DFT results

Within GGA-PBEsol, PuAl4 in Imma, no. 74 (remark: not the ground state) is found to have a net moment of 5.48 μB/formula unit.
RuCoB in Fmmm, no. 69 was studied in revPBE (remark: another spin order may be lower), where its net moment equals 1.53 μB/formula unit.